DFT results

Task: estimate the DFT-r2SCAN result for tetragonal Gd2CaTe4 in I-42d (temperature: 300).
Answer: r2SCAN BTE 4ph share of heat-carrying phonon scattering at T = 300 K 17.3 % and phonon MFP at 50% of cumulative κ_L at 300 K from the Boltzmann transport equation with r2SCAN 1.6 nm

Q: What does r2SCAN+rVV10 give for Ge2Te3 in R-3m (temperature: 300)?
A: The r2SCAN BTE 4ph share of heat-carrying phonon scattering at T = 300 K is 7.8 % and the phonon MFP at 50% of cumulative κ_L at 300 K from the Boltzmann transport equation with r2SCAN is 11.0 nm.